First-principles data

* Cu3ReCl2F6 (C2/m): r²SCAN+rVV10 partial DOS of Cu 3d states at EF per eV and Cu atom 0.89, partial DOS of Re 5d states at EF per eV and Re atom 0.38, partial DOS of Cl 3p states at EF per eV and Cl atom 0.096, partial DOS of F 2p states at EF per eV and F atom 0.085
* ZrRhIn (Pnma): r2SCAN Zr 4d PDOS per atom integrated over occupied states 2.9, band center ε_4d − EF of occupied Zr states -2.38 eV, Rh 4d PDOS per atom integrated over occupied states 8.3, band center ε_4d − EF of occupied Rh states -2.92 eV, In 5s PDOS per atom integrated over occupied states 1.1, band center ε_5s − EF of occupied In states -6.44 eV